FeI2 [C2/m]; r²SCAN+U+rVV10; mean Bader charge (Fe): 1.07 e; mean Bader charge (I): -0.54 e
Nb3Mo intermetallic [P4/mmm, #123]; r2SCAN; mean Bader charge (Nb): 0.23 e; mean Bader charge (Mo): -0.68 e
thallium cadmium fluoride Tl2CdF8 [C2/m, #12]; r2SCAN; mean Bader charge (Tl): 1.98 e; mean Bader charge (Cd): 1.57 e; mean Bader charge (F): -0.69 e
Ca2Au3Ga intermetallic [Cm, #8]; r2SCAN; mean Bader charge (Ca): 1.44 e; mean Bader charge (Au): -1.00 e; mean Bader charge (Ga): 0.13 e
GaS (gallium(II) sulfide) [R-3m, #166]; r²SCAN+rVV10; mean Bader charge (Ga): 0.88 e; mean Bader charge (S): -0.88 e
francium silver iodide Fr2AgI5 [Fmmm, #69]; r²SCAN+rVV10; mean Bader charge (Fr): 0.83 e; mean Bader charge (Ag): 0.31 e; mean Bader charge (I): -0.39 e
CaPdCuAl intermetallic [R3m, #160]; r2SCAN; mean Bader charge (Ca): 1.42 e; mean Bader charge (Pd): -1.95 e; mean Bader charge (Cu): -0.87 e; mean Bader charge (Al): 1.40 e
Cu2Fe3P6TeO24 [P1, #1]; r²SCAN+U; mean Bader charge (Cu): 1.02 e; mean Bader charge (Fe): 2.09 e; mean Bader charge (P): 3.89 e; mean Bader charge (Te): 3.61 e; mean Bader charge (O): -1.47 e